Simulation summary

Q: What does r²SCANh give for tetragonal Sn8Cd7MgCu16S32 [I-42m, no. 121]?
A: The unit-cell volume is 2703 Å³ and the number of atoms in the cell is 128.

Task: estimate the GGA-PBE result for orthorhombic TiHfSrBaO6 [Pmmm, no. 47].
Answer: unit cell volume 135.4 Å³ and number of formula units Z 1

Task: estimate the GGA-PBEsol result for rhombohedral Cu2SeBr [R3m, no. 160].
Answer: unit cell volume (hexagonal axes) 251.3 Å³, number of atoms in the cell 12 and volume per atom 20.94 Å³

Task: estimate the r²SCAN+rVV10 result for GaNbSbO5 [C2/c].
Answer: cell volume V 1604 Å³ and number of formula units Z 16

Q: What does GGA-PBEsol give for tetragonal InAgLa2Sb4 [P-4m2, no. 115]?
A: The unit cell volume is 215.8 Å³ and the number of atoms in the cell is 8.

Task: estimate the HSE06 result for tetragonal palladium tetrafluoride (PdF4) [I4_1md, no. 109].
Answer: conventional cell volume (20 atoms) 260.5 Å³

Task: estimate the GGA-PBEsol result for orthorhombic AlAgTaTi [Pmmm, no. 47] (remark: doubtful: it relaxed to a cell whose proportions differ from the given one's by over 8%).
Answer: volume of the conventional unit cell 64.90 Å³ and number of atoms in the cell 4

Task: estimate the GGA-PBE result for CdZnSe2 [P63mc].
Answer: unit-cell volume 213.5 Å³ and number of atoms in the cell 8

Task: estimate the r²SCAN result for cubic InZnNiZr [F-43m, no. 216].
Answer: volume of the conventional unit cell 262.9 Å³, number of atoms in the cell 16 and volume per atom 16.43 Å³

Q: What does SevenNet-0 (machine-learned potential) give for BaCoNiP2 [I-4m2]?
A: The unit cell volume (Z = 2) is 182.2 Å³ and the volume per atom is 18.22 Å³.

Q: What does vdW-DF3-opt1 give for SrPdNi [Imma]?
A: The conventional cell volume is 216.1 Å³ and the number of atoms in the cell is 12.

Task: estimate the r²SCAN result for cubic ZrUK2O6 [Fm-3m, no. 225].
Answer: volume of the conventional unit cell (Z = 4) 588.4 Å³